Computed values

SrLa2Mg (space group P4mm) was studied in DFT (r2SCAN), where its reflectance at 450 nm equals 63 %, its reflectance at 550 nm equals 64 %, its reflectance at 633 nm equals 65 % and its reflectance at 650 nm equals 65 %.
AgAu3In (space group C2/c) was studied in DFT (PBEsol), where its E_form equals -0.12 eV per atom.
Within DFT (r2SCAN), O 1s core-level photoemission in copper(II) tantalate (CuTa2O6) (space group P4_2/mnm) (reference: IrO2, in space group 136) is found to have a binding energy EB (E_VBM = 0) of 528.90 eV, a XPS chemical shift of -1.10 eV, an initial-state shift of -2.27 eV and a final-state contribution to the CLS of 1.16 eV.
Sr2Zr3N5 (space group P2_1/m) was studied in DFT (PBEsol), where its E_form equals -1.54 eV per atom.